formula; symmetry; method; harmonic heat capacity at 298 K by a learned potential [J/(mol K)]
orthorhombic Zn2OCN2; Pmn21, orthorhombic; PET-MAD, harmonic, at constant volume, on a structure that the potential relaxed and DFT didn't; 106.2
monoclinic ZrLa2CaSe6; P21/c, monoclinic; PET-MAD, harmonic, at constant volume, on a structure that the potential relaxed and DFT didn't; 240
orthorhombic HgTl2S2; Pnnm, orthorhombic; a learned potential, harmonic, at constant volume, without any electrons' part, on a structure that the potential relaxed and DFT didn't; 119.0
monoclinic Bi4Sn3Ba3; P21/m, monoclinic; PET-MAD, harmonic, at constant volume, on a structure that the potential relaxed and DFT didn't; 246